- tetragonal InPS4 in I-4, zinc incorporated on the indium sublattice: r²SCAN with HSE06 band edges unpaired electrons (charge +1) 0.00, unpaired electrons (charge 0) 1, unpaired electrons (charge -1) 0.00
- orthorhombic BaTe4Y2 in Cmcm: r²SCAN+rVV10 mean phonon frequency (Ba) 79 cm-1, mean phonon frequency (Y) 128 cm-1, mean phonon frequency (Te) 95 cm-1
- orthorhombic Mo3TaV in Cmcm: DFT-r2SCAN field gradient Vzz (Ta) 1.54 ×10²¹ V/m², field gradient's asymmetry (Ta) 0.78, quadrupole coupling size (Ta) 118 MHz, highest NQR line (Ta) 23.7 MHz, field gradient Vzz (V) -0.82 ×10²¹ V/m², field gradient's asymmetry (V) 0.13
- Ga2GeSe2Br2 in R-3m: r²SCAN+rVV10 calculated least direct gap 1.54 eV, calculated band gap with spin-orbit coupling 1.52 eV
- monoclinic BeCd3SeTe3 in Cm: vdW-DF3-opt1 hole mass (harmonic mean over directions) 0.234 m_e
- Ba3Pd2Al9 in Immm: DFT-r2SCAN mean Bader charge (Ba) 1.13 e, mean Bader charge (Pd) -2.72 e, mean Bader charge (Al) 0.23 e
- ZnTe in F-43m, Cl on Te's site next to a vacancy of Zn: DFT-HSE06 (remark: the host may rearrange around Cl_Te(-1)) binding energy (positive if they attract) (Fermi level at the conduction band's bottom) 0.31 eV
- tetragonal CaCs2F2H2 in I4/mmm: r²SCAN+D3(BJ) hole mass (harmonic mean over directions) 1.321 m_e
- tetragonal Br2Cl4Cs2S in I4/mmm: DFT-r2SCAN elastic constant C13 9.18 GPa, elastic constant C33 17.02 GPa, elastic constant C44 8.49 GPa, Poisson's ratio (Hill average) 0.264, longitudinal speed of sound in a polycrystal 2.515 km/s, transverse speed of sound in a polycrystal 1.425 km/s
- tetragonal YSi2 (103) deposited on tetragonal LaCuOSe (101), fit 2: r²SCAN+rVV10 with HSE06 band edges (remark: this method failed a lab check: a barrier's change between two metals on one substrate) electron barrier 1.62 eV, hole barrier 1.00 eV
- monoclinic Ba2In3Pt2 in C2/m: DFT-r2SCAN permittivity at 633 nm (ε1) -3.9, permittivity at 633 nm (ε2) 19
- orthorhombic BeN2Ti in Pna2_1, (100)-oriented surface: DFT-r2SCAN surface energy 1.73 J/m2
- orthorhombic MnRb2Se4Si in Fddd: r²SCAN+rVV10 largest spin moment within a sphere 4.19 μB
- Ba2SrWO6 in C2/m, K on Ba's site, in the growth that favours it most: r²SCAN with HSE06 band edges formation energy with Fermi level at valence band top (charge 0) 0.99 eV, formation energy with Fermi level at valence band top (charge -1) 2.08 eV
- trigonal Cu2Pd7 in P-31m: DFT-r2SCAN unscreened plasma energy of free electrons 5.61 eV, least unscreened plasma energy over polarisations 5.31 eV, lowest plasmon 7.65 eV, plasmonic quality −ε1/ε2 at 633 nm 0.78, sunlight absorbed by an opaque piece 27 %, daylight through a 10 nm film 24 %
- Y4Al2O9 in P21/c, Ca on Y's site: r²SCAN, against HSE06's band edges defect's deepest level, from the nearer band edge 1.34 eV, defect's acceptor level, above the valence-band top 1.34 eV, defect's classical barrier to capture 1.98 eV, peak energy of the acceptor's emission 3.31 eV
- orthorhombic CaNa4O6U in Fdd2: DFT-r2SCAN net moment 0.00 μB/atom
- trigonal Cu2LuNaP2 in P-3m1: DFT-r2SCAN plasma frequency 2.38 eV, rms Fermi velocity 5.85 ×10⁵ m/s, resistivity times mean free path 54.0 ×10⁻¹⁶ Ω m², lowest plasma frequency 1.46 eV, highest plasma frequency 2.72 eV, resistivity times mean free path along best axis 44.0 ×10⁻¹⁶ Ω m²
- γ′-tetranickel nitride: DFT-r2SCAN field gradient Vzz (N) 0.03 ×10²¹ V/m²
- Cu2HgSiSeS3 in Cm: DFT-r2SCAN mean Bader charge (Cu) 0.52 e, mean Bader charge (Hg) 0.56 e, mean Bader charge (Si) 2.50 e, mean Bader charge (Se) -0.85 e, mean Bader charge (S) -1.08 e
- beta-sodium metagallate, silicon incorporated on the gallium sublattice, under the most favorable growth conditions for the defect: r²SCAN with HSE06 band edges formation energy with Fermi level in mid gap -1.20 eV
- triclinic Cl5HfHg2 in P-1: r²SCAN+rVV10 interband ε2 (3 eV) 1.3, interband ε2 (5 eV) 5.4
- alpha-Al2O3 in R-3c, Zn on Al's site next to a vacancy of Al: DFT-HSE06 (remark: Zn_Al–v_Al(-4) may not be converged; Zn_Al–v_Al can rearrange into a lower defect) transition level above valence band (-3/-4) 2.62 eV, transition level below conduction band (-3/-4) 5.48 eV
- rhombohedral Pt7Sn2Sr3 in R-3m: DFT-r2SCAN states at the Fermi level 0.34 per eV per atom